DFT results

Within r²SCAN with HSE06 band edges, the point defect K_Sn in rutile SnO2 (P4_2/mnm, #136) (remark: further charges may be stable) is found to have a number of unpaired spins in charge state -2 of 1 and a number of unpaired spins in charge state -3 of 0.00.
Within LDA, Zn6Sc5N9 (R-3m, #166) is found to have a B0 of 198 GPa.